{"compound": "MgHgSn2As3P", "space_group": "P1, No. 1", "method": "DFT (PBEsol)", "unit cell volume [Å³]": 216.2, "number of formula units Z": 1, "volume per atom [Å³]": 27.03}
{"compound": "Li2FeN2", "space_group": "Ibam, No. 72", "method": "DFT (PBEsol)", "unit cell volume (Z = 4) [Å³]": 190.8, "volume per atom [Å³]": 9.540}
{"compound": "FeThBr", "space_group": "P-3m1, No. 164", "method": "r²SCAN+rVV10", "unit cell volume (6 atoms) [Å³]": 158.0}
{"compound": "Ga2O3", "space_group": "P-3m1, No. 164", "method": "DFT (PBE)", "unit cell volume [Å³]": 58.71, "number of formula units Z": 1}
{"compound": "Ba2CrF6", "space_group": "Cmce", "method": "PET-OMat-S (machine-learned potential)", "unit cell volume [Å³]": 596.6, "number of atoms in the cell": 36}
{"compound": "SnSe2", "space_group": "Pbcn, No. 60", "method": "MACE-MPA-0 (machine-learned potential)", "unit cell volume (12 atoms) [Å³]": 324.9}
{"compound": "WAlO4", "space_group": "P-42_1m, No. 113", "method": "PET-MAD-S 1.6 (machine-learned potential)", "unit cell volume (12 atoms) [Å³]": 121.1, "volume per atom [Å³]": 10.10}
{"compound": "PbSnC4N2H16I6", "space_group": "P1, No. 1", "method": "optB86b-vdW", "unit cell volume (Z = 1) [Å³]": 523.5, "volume per atom [Å³]": 17.45}
{"compound": "CoZrF6", "space_group": "Amm2, No. 38", "method": "r²SCAN+U", "unit cell volume [Å³]": 263.8, "number of formula units Z": 2, "volume per atom [Å³]": 16.49}
{"compound": "TiW3", "space_group": "P4/nmm, No. 129", "method": "DFT (PBEsol)", "unit cell volume [Å³]": 126.2, "number of atoms in the cell": 8, "volume per atom [Å³]": 15.78}
{"compound": "Be3Al2Si6O18 beryl", "method": "DFT (r2SCAN)", "unit cell volume [Å³]": 677.4, "number of formula units Z": 2}
{"compound": "Cr3Mo2WB6", "space_group": "C2", "method": "MACE-MPA-0 (machine-learned potential)", "unit cell volume (Z = 2) [Å³]": 224.2}
{"compound": "SrRh3Sn2", "space_group": "P6mm", "method": "SOGGA", "unit cell volume [Å³]": 118.7, "number of atoms in the cell": 6}
{"compound": "Cd5HgTe6", "space_group": "C2/m, No. 12", "method": "DFT (PBE)", "unit cell volume (24 atoms) [Å³]": 725.3, "volume per atom [Å³]": 30.22}
{"compound": "Ta5Al", "space_group": "Cmmm, No. 65", "method": "DFT (PBEsol)", "unit cell volume [Å³]": 207.6, "number of atoms in the cell": 12}
{"compound": "HgCd3S3Se", "space_group": "R3m, No. 160", "method": "DFT (r2SCAN)", "unit cell volume (hexagonal axes, 24 atoms) [Å³]": 633.1, "volume per atom [Å³]": 26.38}
{"compound": "HfGe2TiO8", "space_group": "Pmm2, No. 25", "method": "PBE+D3(BJ)", "unit cell volume (12 atoms) [Å³]": 134.2}
{"compound": "Sc2Ru2Al", "space_group": "Immm", "method": "DFT (r2SCAN)", "unit cell volume (Z = 2) [Å³]": 175.6, "volume per atom [Å³]": 17.56}
{"compound": "AcRh6Sn4", "space_group": "P-6m2, No. 187", "method": "DFT (r2SCAN)", "unit cell volume (Z = 1) [Å³]": 206.2, "volume per atom [Å³]": 18.75}
{"compound": "In2Al2GaP5", "space_group": "C2", "method": "DFT (PBE)", "unit cell volume [Å³]": 464.8, "number of formula units Z": 2, "volume per atom [Å³]": 23.24}
{"compound": "Si-II", "method": "DFT (PBE)", "unit cell volume [Å³]": 61.69, "number of atoms in the cell": 4}
{"compound": "NbNi2Al3", "space_group": "P4/mmm, No. 123", "method": "DFT (r2SCAN)", "unit cell volume [Å³]": 79.98, "number of formula units Z": 1}
{"compound": "Sc5Bi4Te", "space_group": "I4/mmm, No. 139", "method": "BEEF-vdW", "unit cell volume (20 atoms) [Å³]": 550.9}
{"compound": "FePd2Co2Pt4", "space_group": "Cm, No. 8", "method": "DFT (r2SCAN)", "unit cell volume (Z = 2) [Å³]": 255.1}
{"compound": "La3Ag3Ga6AlIn2", "space_group": "F222, No. 22", "method": "optPBE-vdW", "unit cell volume (Z = 4) [Å³]": 1324}
{"compound": "La3YN4", "space_group": "Pm-3m, No. 221", "method": "DFT (r2SCAN)", "unit cell volume [Å³]": 141.6, "number of atoms in the cell": 8}
{"compound": "WO3", "space_group": "Aea2, No. 41", "method": "HSEsol", "unit cell volume (96 atoms) [Å³]": 1319, "volume per atom [Å³]": 13.74}
{"compound": "Pb2TiZrO6", "space_group": "Amm2", "method": "MACE-MPA-0 (machine-learned potential)", "remark": "doubtful: it relaxed to a cell whose proportions differ from the given one's by over 8%", "unit cell volume [Å³]": 297.6, "number of formula units Z": 2, "volume per atom [Å³]": 14.88}
{"compound": "Cd2SSe", "space_group": "R-3m", "method": "PET-OMAD-S (machine-learned potential)", "unit cell volume (hexagonal axes) [Å³]": 252.4, "number of formula units Z": 3}
{"compound": "AuSbTeSe", "space_group": "R3m, No. 160", "method": "PET-OMAD-S (machine-learned potential)", "unit cell volume (hexagonal axes) [Å³]": 290.7, "number of formula units Z": 3}
{"compound": "Tl3Nd2AcTe6", "space_group": "C2/m", "method": "r²SCAN+rVV10", "unit cell volume [Å³]": 891.6, "number of formula units Z": 2, "volume per atom [Å³]": 37.15}
{"compound": "V4O2H7F", "space_group": "P1, No. 1", "method": "PET-OMat-S (machine-learned potential)", "unit cell volume (Z = 1) [Å³]": 148.4, "volume per atom [Å³]": 10.60}